Simulation summary

Formula	Space group	Functional	Result
wurtzite indium(III) antimonide	-	MACE-MPA-0 (machine-learned potential)	unit cell volume (4 atoms) 144.4 Å³
orthorhombic BaPbTi2O6	Pmm2, #25	PBEsol	unit cell volume 124.9 Å³; number of atoms in the cell 10
orthorhombic TaNiB	Pnma, #62	r2SCAN	unit cell volume (Z = 4) 130.1 Å³
rhombohedral La2Al17	R-3m, #166	r2SCAN	unit cell volume (hexagonal axes) 1047 Å³; number of atoms in the cell 57
orthorhombic HfMoC	Pnma, #62	MACE-MPA-0 (machine-learned potential)	unit cell volume (Z = 4) 168.0 Å³
cubic MoMn2Ga	Fm-3m, #225	MACE-MPA-0 (machine-learned potential)	unit cell volume 210.8 Å³; number of formula units Z 4
tetragonal TlCuSnN2	P-4m2, #115	r2SCAN	unit cell volume 90.48 Å³; number of formula units Z 1; volume per atom 18.10 Å³
1T-palladium disulfide	-	rVV10	unit cell volume 54.76 Å³; number of formula units Z 1
rhombohedral Sr2NiRh	R3m, #160	r2SCAN	unit cell volume (hexagonal axes) 369.1 Å³; number of formula units Z 3; volume per atom 30.76 Å³
cubic Cr6Cu2CN	Fm-3m, #225	MACE-MPA-0 (machine-learned potential)	unit cell volume 436.5 Å³; number of formula units Z 4; volume per atom 10.91 Å³
tetragonal LaNiO3	I4/mcm, #140	r²SCAN+U	unit cell volume (Z = 4) 226.8 Å³
NbPtSe5	Cmcm	r²SCAN+rVV10	unit cell volume 634.5 Å³; number of formula units Z 4
CsLu7S11	Cmce	r²SCAN0	unit cell volume 3862 Å³; number of atoms in the cell 152
WNbC2	Pmm2	LDA	unit cell volume (4 atoms) 42.71 Å³
Ti2RhPtGa2	P-6m2	PBEsol	unit cell volume 87.32 Å³; number of formula units Z 1
hexagonal tin monocarbide	P6_3mc, #186	AM05	unit cell volume (12 atoms) 195.3 Å³